- hafnium(IV) silicate [I41/amd], complex of a silicon antisite on the hafnium site and a silicon antisite on the hafnium site: r²SCAN (remark: some electrons of Si_Hf–Si_Hf(-4) may be the host's own; Si_Hf–Si_Hf(-4) may not be converged) metastable E(3-/4-) - E_VBM 5.31 eV
- In4PNSb2 [Amm2]: HSE06 lowest q = 0 optical phonon frequency ν_opt (minus sign if imaginary) 36.95 1/cm
- orthorhombic scandium tungstate, niobium incorporated on the tungsten sublattice, crystallographic site 8d, x/a = 0.14, y/b = 0.4, z/c = 0.38: r²SCAN with HSE06 band edges (remark: further charges may be stable) E_ZPL (electron capture, initial charge 0) 4.44 eV
- Ca2Au10AlGa [P-4m2]: r²SCAN (remark: doubtful: it includes the strain energy of another functional's geometry) ΔEf -0.48 eV/atom
- CoGaSn [F-43m], Cu substituting for Ga, 1 in 8: HSE06 density of states within about 0.4 eV of the Fermi energy 0.472 states/eV per atom
- vanadium dioxide fluoride [P31]: HSE06 calculated E_gap 3.49 eV
- MgHgBe2Te4 [R3m]: r²SCAN calculated Eg (direct) 1.284 eV
- CoPd8 [I4/mmm]: r²SCAN density of states at the Fermi level 0.97 per eV per atom
- Zn2Ge2P3Bi [C2]: HSE06 ΔEf -0.11 eV/atom
- Nb6Mo5Si [Immm]: r²SCAN density of states at the Fermi level 0.56 per eV per atom
- CaZn2 [P63/mmc]: r²SCAN calcium phonon band centre 166 1/cm, zinc phonon band centre 113 1/cm
- SrGa2UBr8 [P2/m]: HSE06 calculated E_gap 2.11 eV
- nickel(II) aluminate [Imma], (103)-oriented surface: r²SCAN specific surface energy 1.95 J/m²
- amorphous Ti39Al37Hf24 oxide: r²SCAN+rVV10 (remark: a learned potential made the glass) electronic contribution to the dielectric constant 4.22, εs 17.6
- Bi3AsTe6 [R3m]: HSE06+SOC intrinsic carrier concentration at room temperature 1.5e+18 per cm³, intrinsic carrier concentration at 600 K 9.6e+18 per cm³, intrinsic carrier concentration at 900 K 2.8e+19 per cm³
- CeFeSi-type GdTiGe: r²SCAN imaginary part of the interband dielectric function at 0.5 eV 23, imaginary part of the interband dielectric function at 0.75 eV 26, imaginary part of the interband dielectric function at 1 eV 18, imaginary part of the interband dielectric function at 1.25 eV 18, imaginary part of the interband dielectric function at 1.5 eV 17, imaginary part of the interband dielectric function at 2 eV 16
- Dy4Mg3Co2 [P2/m], (10-2)-oriented surface: r²SCAN WF 3.08 eV
- ordered Mg0.75Hg0.25Se [Pmn21], selenium antisite on the mercury site: r²SCAN+rVV10 with HSE06 band edges ZPL for capture of a valence-band hole (initial charge state -2) 1.79 eV, lattice reorganization energy λ (h⁺ capture, initial q = -2) 0.59 eV, peak emission energy Eem for hole capture at charge -2 (if radiative) 1.20 eV, FWHM at room temperature of the luminescence from hole capture by a centre of charge -2 0.42 eV
- ordered CuIn0.5Ga0.5S2 [I-4]: r²SCAN density of states effective mass for electrons 0.14 m0, Nc at room temperature 1.4e+18 per cm³, spacing of the two lowest CBs 1.51 eV, effective mass (holes) 1.1 m0, hole density-of-states effective mass 1.7 m0, effective density of states in the valence band at room temperature 5.6e+19 per cm³
- anti-Ruddlesden-Popper Sr4Sb2O [I4/mmm], electrons: HSE06+SOC peak τ-scaled power factor σS²/τ at room temperature 2.5 ×10¹⁰ W/(m K² s), peak τ-scaled power factor σS²/τ at 600 K 7.7 ×10¹⁰ W/(m K² s), peak τ-scaled power factor σS²/τ at 900 K 18 ×10¹⁰ W/(m K² s)
- Ca2LaTaO6 [R-3]: GGA-PBEsol hole effective mass (harmonic mean over directions) 2.749 m0, G_VRH 63.00 GPa, Hill Young's modulus EH 163.2 GPa, C11 246.6 GPa, C12 114.3 GPa
- ZrSnO4 [Cmmm]: Boltzmann equation in r²SCAN off-diagonal share of the lattice thermal conductivity at room temperature from r2SCAN Boltzmann transport 1.00 %, κL,max/κL,min at room temperature (r2SCAN, BTE) 1.62, minimum principal component of κph(300 K) from the BTE at the r²SCAN level 24.21 W/m-K, mean relative phonon linewidth at room temperature (BTE, r2SCAN) 1.30 %, mean κ_lat at room temperature obtained by solving the phonon Boltzmann equation with r2SCAN force constants 29.75 W/m-K
- Li2AgCrCl6 [R3]: r²SCAN+U electron effective mass in the ab plane 3.9 m0, electron m* (∥ c) 2.1 m0
- BeInAlSe2S2 [C2]: r²SCAN+rVV10 ΔEf -1.00 eV/atom
- Pb2CaSbBr2Cl [P4/mmm]: r²SCAN+SOC ΔEf -1.13 eV/atom
- Mo2NiCuAl4 [Amm2]: r²SCAN density of states within about 0.2 eV of the Fermi energy 0.560 states/eV per atom
- Tb3CoGaS7 [P63]: r²SCAN maximum atomic-sphere spin moment excluding 4f moments 2.43 Bohr magnetons, stabilization energy of the best altermagnetic state over the best competing magnetic state -1.6 meV per magnetic atom
- Hf2WPt [P4/mmm]: r²SCAN ΔEf -0.57 eV/atom
- Sc5MgPd4 [P4/mmm]: r²SCAN PDOS(EF) of scandium 3d orbitals per eV per atom of Sc 0.80, PDOS(EF) of palladium 4d orbitals per eV per atom of Pd 0.21
- Si3O4N2H2 [C2/c]: a learned potential, on a structure that the potential relaxed and DFT didn't MLIP-relaxed volume (no DFT relaxation) 11.03 Å^3/atom, formation energy from a machine-learning potential on its own relaxed structure without DFT relaxation -2.065 eV/atom, MLIP energy above competing phases (MLIP-relaxed structure, no DFT relaxation) 19 meV per atom
- silicon(IV) selenide [I-42d], selenium antisite on the silicon site: r²SCAN+rVV10 with HSE06 band edges ZPL for capture of a valence-band hole (initial charge state -1) 1.80 eV, lattice reorganization energy λ (h⁺ capture, initial q = -1) 0.52 eV, mean phonon energy of the q → q + 1 hole-capture transition with q = -1 21 meV, lower bound on the electron–phonon coupling strength (Huang–Rhys S) for hole capture at defect charge -1 24.5, ΔEb (classical, nonradiative hole capture, q = -1) 0.79 eV, peak emission energy Eem for hole capture at charge -1 (if radiative) 1.28 eV
- RuAs4 [P21/c]: r²SCAN electron effective mass along b 0.28 m0, electron mass parallel to the a-axis 0.58 m0, conduction-band effective mass normal to the (001) plane 1.9 m0